Computed values

## Ca<sub>3</sub>Si<sub>9</sub>B<sub>36</sub>C (#160), electrons
HSE06 with spin–orbit coupling results
Seebeck coefficient S at T = 300 K and doping concentration 1e+18 cm⁻³: -471 uV/K
Seebeck coefficient S at T = 300 K and doping concentration 1e+19 cm⁻³: -275 uV/K
Seebeck coefficient S at T = 300 K and doping concentration 1e+20 cm⁻³: -100 uV/K
Seebeck coefficient S at T = 300 K and doping concentration 1e+21 cm⁻³: -22 uV/K

## half-Heusler ZrNiGe, (110) facet, 8.2 Å film
r2SCAN+rVV10 results
surface ionisation energy: 3.9 eV

## Ca<sub>2</sub>CuUS<sub>5</sub> (#36)
HSE06 results
theoretical smallest valence-to-conduction band separation at the same k-point: 1.66 eV

## Er2(SO4)3 (Pbcn)
r2SCAN results
effective mass of holes in the b direction: 7.8 m_0
c-axis hole mass m<sub>h</sub>,c: 10 m_0
hole eff. mass (a direction): 18 m_0